Calculated properties

We ran HSE06 hybrid DFT on monoclinic PbSnSSe [P2/m] and found that its volume of the unit cell (Z = 2) is 216.4 Å³.
We ran DFT-LDA on MgPtSn [F-43m] and found that its unit-cell volume is 240.8 Å³ and its number of atoms in the cell is 12.
We ran r2SCAN meta-GGA on orthorhombic Ni₃SiP [Pmc2₁] and found that its unit-cell volume is 125.4 Å³, its number of atoms in the cell is 10 and its volume per atom is 12.54 Å³.
When cubic Ho₃Ni₆Ge₂ (holmium nickel germanide) [Im-3m] is calculated with r2SCAN meta-GGA, the conventional cell volume is 670.1 Å³, the number of formula units Z is 4 and the volume per atom is 15.23 Å³.
We ran r2SCAN meta-GGA on FeNi4Ge3 [P4/mmm] and found that its unit cell volume is 98.40 Å³ and its number of atoms in the cell is 8.
We ran r2SCAN meta-GGA on YCuS2 [P212121] and found that its unit cell volume (16 atoms) is 320.3 Å³.
We ran r2SCAN+rVV10 on BaSr2GeO4(O2) [Cmc21] and found that its unit cell volume (40 atoms) is 626.4 Å³ and its volume per atom is 15.66 Å³.
We ran r2SCAN meta-GGA on tetragonal HfMnCo₂H (hafnium manganese cobalt hydride) [P4₂/mmc] and found that its volume of the unit cell is 118.0 Å³ and its number of formula units Z is 2.